Simulation summary

monoclinic Ag₂HgSe₂SnTe₂ (C2) | r²SCAN+rVV10 (remark: may be too low, without LO-TO splitting) | maximum phonon frequency 229 cm-1
rhombohedral Au₃K₃Sb₂ (R-3m), V_K, 6c position, (x, y, z) = (0, 0, 0.42), growth chemical potentials minimizing the defect's E_form | r²SCAN+rVV10 with HSE06 band edges | energy of formation for net charge 0 with the electron chemical potential at the VBM 1.25 eV | energy of formation for net charge -1 with the electron chemical potential at the VBM 1.27 eV
VFe14Ge (Cmmm) | r2SCAN | maximum local magnetic moment 2.82 μ_B | saturation magnetisation μ_0M_s 2.07 T | abs(P(E_F)) 37 %
triclinic C₂₂H₁₈O₂ (P-1), under 2 GPa pressure | rVV10 | calculated bandgap energy 1.9 eV
orthorhombic Ba₄O₈RhSb (Cmmm) | r2SCAN | highest infrared-active longitudinal optical mode frequency 691 cm-1
monoclinic I₈NpPbTl₂ (P2/m), 237Np Mössbauer spectroscopy | r2SCAN | Np isomer shift δ (vs. NpAl₂) 3 mm/s
orthorhombic CaCr₂EuO₆ (Pmn2₁) | r²SCAN+U | Cr–O nearest-neighbor distance 1.92 angstrom | Eu–O nearest-neighbor distance 2.32 angstrom | Ca–O nearest-neighbor distance 2.34 angstrom
orthorhombic Cd₃MgTe₄ (Amm2) | r²SCAN+rVV10 | phonon contribution to the Helmholtz free energy (T = 50 K) 20 meV atom⁻¹ | phonon contribution to the Helmholtz free energy (T = 100 K) 12 meV atom⁻¹ | phonon contribution to the Helmholtz free energy (T = 200 K) -18 meV atom⁻¹ | phonon contribution to the Helmholtz free energy (T = 298 K) -60 meV atom⁻¹ | phonon contribution to the Helmholtz free energy (T = 600 K) -231 meV atom⁻¹ | phonon contribution to the Helmholtz free energy (T = 1000 K) -518 meV atom⁻¹
monoclinic NdO₈Se₂Tl (C2/m) | r2SCAN (remark: 4f levels left out) | calculated minimum direct band gap 4.70 eV | calculated electronic band gap E_g with SOC included 4.40 eV | calculated lowest direct energy gap with spin–orbit effects 4.66 eV
hexagonal MgSmTl (P-62m) | r2SCAN | bare plasma frequency ω_pl 1.27 eV | v_F,rms 4.08 ×10⁵ m/s | ρ_0λ product 134 ×10⁻¹⁶ Ω m² | lowest free-carrier plasma energy 0.95 eV | largest principal value of ω_p 1.74 eV | resistivity–mean free path product along the best axis 74.7 ×10⁻¹⁶ Ω m²
tetragonal Al₄FeMn₃ (P4/mmm), Al_Mn× (next to 8 Al and 6 Mn), 32-atom supercell | vdW-DF-cx | density of states within about 0.4 eV of the Fermi energy 0.868 states/eV per atom | spin polarisation of the electronic states near the Fermi level -42.95 % | total magnetization of the cell 21.52 μ_B | largest atomic spin magnetic moment 2.026 μ_B
orthorhombic Si₆Ta₂V (C222) | revTPSS | atomic volume 14 Å³/atom
Sr3Ga4O9 (P-1) | r2SCAN | bulk modulus B 82 GPa
rhombohedral Ni₈Sc₃Sn (R3m) | r2SCAN | single-crystal elastic constant C11 253 GPa | single-crystal elastic constant C12 120 GPa | single-crystal elastic constant C13 105 GPa | single-crystal elastic constant C33 270 GPa | single-crystal elastic constant C44 57.2 GPa | single-crystal elastic constant C14 -14.4 GPa
Y3AsS2 (Immm) | r2SCAN | shear modulus μ 56 GPa | Young's modulus 140 GPa
L21 AlNbRu₂ | HSE06 with spin–orbit coupling | thermoelectric power of the undoped crystal at 300 K -134 uV/K | thermoelectric power of the undoped crystal at 600 K -47 uV/K | thermoelectric power of the undoped crystal at 900 K -10 uV/K